Calculated properties

1. minyulite (KAl2(PO4)2(OH)·4H2O): r2SCAN+rVV10 electron effective mass along c 0.54 m_e, electron effective mass along b 0.54 m_e, effective mass of electrons along the crystallographic a axis 0.56 m_e